Calculated properties

* Re₂Cu₈Al₅ [I4/mmm]: r²SCAN+rVV10 conventional cell volume 379.2 Å³, number of formula units Z 2